DFT results

Calculations on YInSe3 (P3m1) with MACE-MPA-0+D3(BJ) (machine-learned potential) yield a lowest optical phonon at the zone centre (negative if imaginary) of 29.32 cm⁻¹.
With r2SCAN, we obtain for antiperovskite Ni₃ZnC (-0.8% isotropic strain within the (001) plane) a lowest optical phonon at the zone centre (negative if imaginary) of 145.3 cm⁻¹.
With PBEsol, we obtain for Ta2Ag (P4/nmm) (on the lattice of Ta2Pd) a lowest optical phonon at the zone centre (negative if imaginary) of 85.85 cm⁻¹.
With HSE06, we obtain for monoclinic Ca₂In₃GaTe₈ (Pm) (+1.2% isotropic strain within the (010) plane) a lowest optical phonon at the zone centre (negative if imaginary) of 20.86 cm⁻¹.
Calculations on monoclinic stannous bromide (C2/m) with LDA yield a lowest optical phonon at the zone centre (negative if imaginary) of 29.05 cm⁻¹.
With rVV10, we obtain for trigonal In₂Bi₂Se₅ (P3̄m1) (-1.5% isotropic strain within the (0001) plane) a lowest optical phonon at the zone centre (negative if imaginary) of -39.41 cm⁻¹.
With PBEsol, we obtain for trigonal Nb₅TiCN₅ (P3m1) a lowest optical phonon at the zone centre (negative if imaginary) of 82.42 cm⁻¹, a resistivity from phonons at 300 K (in the basal plane) of 17.89 μΩ cm, a resistivity from phonons at 300 K (along c) of 123.1 μΩ cm, an electron-phonon coupling constant λ of 0.263 and an electrons' mean free path at 300 K of 7.735 nm.
Calculations on Mn5Mo (C2/m) with r2SCAN (remark: doubtful) yield a lowest optical phonon at the zone centre (negative if imaginary) of 87.14 cm⁻¹.
Calculations on rhombohedral GePb₃C₃Sn (R3m) with HSE06 yield a lowest optical phonon at the zone centre (negative if imaginary) of 28.99 cm⁻¹.
With PBEsol, we obtain for orthorhombic IrNiSi₂ (Pmm2) a lowest optical phonon at the zone centre (negative if imaginary) of 128.1 cm⁻¹, an electron-phonon coupling constant λ of 0.514 and an electrons' mean free path at 300 K of 8.405 nm.
With r2SCAN, we obtain for monoclinic ScMo₅ (C2/m) (+1.5% (001) biaxial strain, out-of-plane dimension fixed) a lowest optical phonon at the zone centre (negative if imaginary) of 133.4 cm⁻¹.
With PET-OMat-S (machine-learned potential), we obtain for tetragonal Zr₈AlIn (P4/m) a lowest optical phonon at the zone centre (negative if imaginary) of 85.78 cm⁻¹.
With PBEsol, we obtain for orthorhombic In₅PAs₃Sb (Imm2) a lowest optical phonon at the zone centre (negative if imaginary) of 34.94 cm⁻¹, a mean lattice thermal conductivity at 300 K of 10.22 W/(m K) and a mean lattice thermal conductivity at 300 K with a single isotope of each element of 10.24 W/(m K).
With HSE06+D3, we obtain for β-gallium(II) selenide (P6₃/mmc) (-1% isotropic strain within the (101̄0) plane) a lowest optical phonon at the zone centre (negative if imaginary) of 11.91 cm⁻¹.
Calculations on trigonal InAl₂As₂Sb (P3m1) with PBEsol+D3 yield a lowest optical phonon at the zone centre (negative if imaginary) of 39.40 cm⁻¹.
With HSE06, we obtain for tetragonal Pb₄CGe₃ (P4̄m2) a lowest optical phonon at the zone centre (negative if imaginary) of 29.42 cm⁻¹.
With PBEsol+D3(BJ), we obtain for hexagonal titanium monoselenide (P6₃/mmc) (+0.5% uniaxial strain parallel to [0001]) a lowest optical phonon at the zone centre (negative if imaginary) of 183.9 cm⁻¹.
Calculations on rhombohedral LaHBrI (R3m) with r²SCAN+D3(BJ) yield a lowest optical phonon at the zone centre (negative if imaginary) of 81.17 cm⁻¹.
Calculations on A15 Cr3Pt (Pm-3n) (at 3 GPa) with PBEsol yield a lowest optical phonon at the zone centre (negative if imaginary) of 88.23 cm⁻¹.
With PET-MAD-S 1.6 (machine-learned potential), we obtain for tetragonal Hf₂IrPtCu₂Al₂ (P4̄m2) a lowest optical phonon at the zone centre (negative if imaginary) of 29.63 cm⁻¹.
Calculations on rhombohedral TiAs₂S₆ (R3) (+1.5% isotropic strain within the (0001) plane) with r²SCAN+D3(BJ) yield a lowest optical phonon at the zone centre (negative if imaginary) of 99.96 cm⁻¹.
With r2SCAN, we obtain for orthorhombic MgPd₅ (Cmmm) (+2.4% (001) biaxial strain, out-of-plane dimension fixed) a lowest optical phonon at the zone centre (negative if imaginary) of 105.1 cm⁻¹.
With r2SCAN, we obtain for dolomite CaMgC₂O₆ (-0.8% uniaxial strain parallel to [112̄0]) a lowest optical phonon at the zone centre (negative if imaginary) of 148.5 cm⁻¹, a mean electronic relative permittivity of 2.657 and a long-wavelength refractive index (mean over directions) of 1.630. Experiment gives unstrained CaMgC2O6 (dolomite, R-3) a refractive index of 1.64 (orientation-averaged, visible, relative to air).
Calculations on trigonal AuAgBr₆ (P312) with PBEsol yield a lowest optical phonon at the zone centre (negative if imaginary) of 31.29 cm⁻¹.